With r2SCAN+SOC, we obtain for triclinic C15H17F2NO (space group P-1, No. 2) a r2SCAN gap with the coupling of 3.60 eV.

Calculations on C14 Laves phase LuOs2 with DFT (r2SCAN) yield a bulk modulus of 239 GPa.